Simulation summary

Calculations on Ba2SnTeS5 [No. 36] with r²SCAN+rVV10 yield an electronic density of states N(EF) with SO coupling of 0.11 per eV per atom.
Calculations on Ta3Co [Pm-3n] with r2SCAN yield an electronic density of states N(EF) with SO coupling of 0.50 per eV per atom and a cohesive energy per atom with spin-orbit coupling (SOC) of 6.83 eV atom⁻¹.
With r2SCAN, we obtain for Mn2Ir5SiB2 [No. 127] an electronic density of states N(EF) with SO coupling of 0.15 per eV per atom and a cohesive energy per atom with spin-orbit coupling (SOC) of 6.07 eV atom⁻¹.
With r2SCAN, we obtain for Pd5Ag2Bi2 [C2/m] an electronic density of states N(EF) with SO coupling of 0.52 per eV per atom.
Calculations on Mg2Co2Sn [P4/mbm] with r2SCAN yield an electronic density of states N(EF) with SO coupling of 0.71 per eV per atom.
With r2SCAN, we obtain for Ta2V3P2 [C2/m] an electronic density of states N(EF) with SO coupling of 0.75 per eV per atom and a cohesive energy per atom with spin-orbit coupling (SOC) of 5.86 eV atom⁻¹.
Calculations on Rh3GeBi2 [No. 36] with r2SCAN yield an electronic density of states N(EF) with SO coupling of 0.49 per eV per atom.
Calculations on La2TiPt4Sn3 [No. 115] with r2SCAN yield an electronic density of states N(EF) with SO coupling of 0.62 per eV per atom.
With r2SCAN, we obtain for IrPt4Cu3 [I4/mmm] an electronic density of states N(EF) with SO coupling of 0.54 per eV per atom and a cohesive energy per atom with spin-orbit coupling (SOC) of 4.92 eV atom⁻¹.
With r2SCAN, we obtain for SrAu2Sn [Pnma] an electronic density of states N(EF) with SO coupling of 0.34 per eV per atom.
With r2SCAN, we obtain for Y5Si2Bi [I4/mcm] an electronic density of states N(EF) with SO coupling of 0.70 per eV per atom.
Calculations on YbPt(CO3)2 [No. 2] with r2SCAN yield an electronic density of states N(EF) with SO coupling of 0.69 per eV per atom.
With r2SCAN, we obtain for Ti10BBi6 [No. 162] an electronic density of states N(EF) with SO coupling of 0.64 per eV per atom.
With r²SCAN+rVV10, we obtain for K3Ce2HfSe6 [No. 12] an electronic density of states N(EF) with SO coupling of 0.48 per eV per atom.
With r²SCAN+rVV10, we obtain for Zr3Te2S4 [No. 156] an electronic density of states N(EF) with SO coupling of 0.15 per eV per atom.
Calculations on W2Fe21B6 [No. 225] with r2SCAN yield an electronic density of states N(EF) with SO coupling of 0.44 per eV per atom and a cohesive energy per atom with spin-orbit coupling (SOC) of 5.25 eV atom⁻¹.
Calculations on HfAu2Zn [No. 225] with r2SCAN yield an electronic density of states N(EF) with SO coupling of 0.39 per eV per atom.
Calculations on Ca2RhIrO6 [No. 12] with r2SCAN yield an electronic density of states N(EF) with SO coupling of 0.28 per eV per atom and a cohesive energy per atom with spin-orbit coupling (SOC) of 5.21 eV atom⁻¹.
With r2SCAN, we obtain for Ca2Ir3ZnAl4 [No. 115] an electronic density of states N(EF) with SO coupling of 0.47 per eV per atom and a cohesive energy per atom with spin-orbit coupling (SOC) of 4.59 eV atom⁻¹.
With r²SCAN+rVV10, we obtain for Ca6Bi3O2 [No. 139] an electronic density of states N(EF) with SO coupling of 0.30 per eV per atom.
Calculations on Ba2AmRuO6 [Fm-3m] with r2SCAN yield an electronic density of states N(EF) with SO coupling of 0.50 per eV per atom.
Calculations on MgHfAu6 [C2/m] with r2SCAN yield an electronic density of states N(EF) with SO coupling of 0.33 per eV per atom.
With r2SCAN, we obtain for Mg16AuZn12 [Cm] an electronic density of states N(EF) with SO coupling of 0.31 per eV per atom.
With r²SCAN+rVV10, we obtain for CuPtTe4 [P2/m] an electronic density of states N(EF) with SO coupling of 0.58 per eV per atom.
With r2SCAN, we obtain for Sc2Ru5B2Sb [No. 127] an electronic density of states N(EF) with SO coupling of 0.54 per eV per atom.
With r2SCAN, we obtain for Hf3ZrRh2 [No. 123] an electronic density of states N(EF) with SO coupling of 0.71 per eV per atom and a cohesive energy per atom with spin-orbit coupling (SOC) of 6.31 eV atom⁻¹.
Calculations on Ti6Pt5Ga [C2/m] with r2SCAN yield an electronic density of states N(EF) with SO coupling of 0.60 per eV per atom.
Calculations on V3W4Mo [P4/mmm] with r2SCAN yield an electronic density of states N(EF) with SO coupling of 0.53 per eV per atom.
With r2SCAN, we obtain for Ta2Nb3B6 [No. 65] an electronic density of states N(EF) with SO coupling of 0.25 per eV per atom and a cohesive energy per atom with spin-orbit coupling (SOC) of 7.33 eV atom⁻¹.
With r2SCAN, we obtain for CaIr2Ga3 [No. 63] an electronic density of states N(EF) with SO coupling of 0.43 per eV per atom.
With r²SCAN+rVV10, we obtain for La2GaTe [No. 63] an electronic density of states N(EF) with SO coupling of 0.34 per eV per atom.
With r2SCAN, we obtain for CaPdAuGe2 [No. 119] an electronic density of states N(EF) with SO coupling of 0.42 per eV per atom.